First-principles data

* monoclinic tantalum(V) oxide (Ta2O5) [P2/m, No. 10]: r2SCAN meta-GGA mean Bader basin volume V_Bader of Ta 9.2 Å³, mean Bader basin volume V_Bader of O 13.9 Å³
* hexagonal aluminium iodate (Al(IO3)3) [P63, No. 173]: r2SCAN meta-GGA mean Bader basin volume V_Bader of Al 3.2 Å³, mean Bader basin volume V_Bader of I 16.1 Å³, mean Bader basin volume V_Bader of O 14.8 Å³